Computed values

## Yb2BeSi2O7 (P-421m)
DFT (r2SCAN) results
volumetric mass density: 6.27 g/cm³
energy relative to the most stable decomposition products: 16 meV per atom
cohesive energy E_c: 6.25 eV/atom

## Cs2TeSe2S2 (C2/m)
r2SCAN+rVV10 results
volumetric mass density: 4.39 g/cm³
cohesive energy E_c: 3.01 eV/atom

## VSBr (Pmmn)
r2SCAN+rVV10 results
volumetric mass density: 4.05 g/cm³
cohesive energy E_c: 4.32 eV/atom

## sodium arsenide (NaAs) (P212121)
DFT (r2SCAN) results
volumetric mass density: 3.37 g/cm³
energy relative to the most stable decomposition products: -23 meV per atom
cohesive energy E_c: 2.49 eV/atom

## barium iron oxide (BaFe2O4) (P6322)
DFT (r2SCAN) results
volumetric mass density: 4.63 g/cm³
cohesive energy E_c: 5.40 eV/atom
measured: BaFe2O4 (hexagonal, P63/mmc): density 4.78 g/cm³ (298 K, X-ray)

## lithium molybdenum phosphide (LiMoP2) (R-3m)
r2SCAN+rVV10 results
volumetric mass density: 4.49 g/cm³
cohesive energy E_c: 4.23 eV/atom

## scandium hydride (Sc2H) (Pmc21)
DFT-PBE results
volumetric mass density: 2.93 g/cm³
energy relative to the most stable decomposition products: 9 meV per atom
cohesive energy E_c: 3.83 eV/atom
density of states at the Fermi level: 0.82 per eV per atom

## ScCu4In intermetallic (F-43m)
DFT-PBE results
volumetric mass density: 7.70 g/cm³
energy relative to the most stable decomposition products: -55 meV per atom
cohesive energy E_c: 3.69 eV/atom
density of states at the Fermi level: 0.08 per eV per atom

## AgAuSn intermetallic (R3m)
DFT (r2SCAN) results
volumetric mass density: 11.46 g/cm³
⟨d_NN⟩: 2.845 Å
lattice parameter along the a axis: 3.288 Å
lattice constant c: 19.66 Å
Au-site bond length averaged over the 12 nearest neighbours: 3.070 Å

## MnFeO3(OH) (P2)
r2SCAN+rVV10 results
volumetric mass density: 4.94 g/cm³
cohesive energy E_c: 4.88 eV/atom

## silver bismuth telluride (AgBiTe2) (R-3m)
r2SCAN+rVV10 results
volumetric mass density: 8.18 g/cm³
energy relative to the most stable decomposition products: 15 meV per atom
cohesive energy E_c: 2.87 eV/atom
density of states at the Fermi level: 0.04 per eV per atom
measured: AgBiTe2 (room-temperature phase, hexagonal): density 8.3 g/cm³ (298 K, not thermodynamically stable, X-ray)

## calcium palladium germanide (CaPdGe3) (I4mm)
DFT-PBEsol results
volumetric mass density: 6.21 g/cm³
density of states at the Fermi level: 0.34 per eV per atom

## Hf3B2N2 (P-6m2)
DFT (r2SCAN) results
volumetric mass density: 12.76 g/cm³
cohesive energy E_c: 7.36 eV/atom
density of states at the Fermi level: 0.203 per eV per atom

## lead titanium oxide (Pb5Ti2O9) (Imm2)
r2SCAN+rVV10 results
volumetric mass density: 8.11 g/cm³
energy relative to the most stable decomposition products: 59 meV per atom
cohesive energy E_c: 5.23 eV/atom

## indium telluride (In2Te3) (P21)
r2SCAN+rVV10 results
volumetric mass density: 4.95 g/cm³
energy relative to the most stable decomposition products: 40 meV per atom
cohesive energy E_c: 2.94 eV/atom
measured: In2Te3 (F-43m): density 5.8 g/cm³, cohesive energy 2.72 eV per atom (heats of formation)

## Cu4CrSe4 (I-42m)
DFT (r2SCAN) results
volumetric mass density: 5.91 g/cm³
energy relative to the most stable decomposition products: 89 meV per atom
cohesive energy E_c: 3.53 eV/atom
density of states at the Fermi level: 0.32 per eV per atom

## cesium rubidium oxide (CsRbO) (R-3m)
vdW-DF3-opt2 results
volumetric mass density: 4.30 g/cm³
energy relative to the most stable decomposition products: 15 meV per atom

## BaFeNiAs2 (I-4m2)
DFT-PBE results
volumetric mass density: 6.51 g/cm³
energy relative to the most stable decomposition products: -15 meV per atom
cohesive energy E_c: 4.14 eV/atom
density of states at the Fermi level: 0.62 per eV per atom

## TlSn2SbS4 (Cm)
DFT (r2SCAN) results
volumetric mass density: 5.28 g/cm³
energy relative to the most stable decomposition products: 25 meV per atom
cohesive energy E_c: 3.30 eV/atom

## corundum-type Ti2O3 (R-3c)
DFT (r2SCAN) results
volumetric mass density: 4.63 g/cm³
energy relative to the most stable decomposition products: -22 meV per atom
cohesive energy E_c: 6.74 eV/atom
density of states at the Fermi level: 0.22 per eV per atom
measured: density 4.6 g/cm³ (trigonal), cohesive energy 6.641 eV per atom (heats of formation)

## Fe4SiO5(PO4)F (P2/m)
r2SCAN+U results
volumetric mass density: 3.71 g/cm³
energy relative to the most stable decomposition products: 42 meV per atom

## CoPd3Pt2 intermetallic (P-62m)
DFT (r2SCAN) results
volumetric mass density: 14.55 g/cm³
energy relative to the most stable decomposition products: 84 meV per atom
cohesive energy E_c: 4.74 eV/atom
density of states at the Fermi level: 1.03 per eV per atom

## A15 Nb3Sn, under biaxial strain of +1.5% in the (001) plane
DFT (r2SCAN) results
volumetric mass density: 8.722 g/cm³
⟨d_NN⟩: 2.695 Å
minimum distance from Sn to its nearest neighbors: 2.957 Å
largest Sn–ligand distance in the first coordination shell: 2.992 Å
lattice strain perpendicular to the (001) planes: -1.604 %
measured: unstrained Nb3Sn (Cr3Si type, Pm-3n): density 8.95 g/cm³

## Mn4P2Se (R3m)
r2SCAN+rVV10 results
volumetric mass density: 4.30 g/cm³
energy relative to the most stable decomposition products: 104 meV per atom
cohesive energy E_c: 3.96 eV/atom
density of states at the Fermi level: 0.15 per eV per atom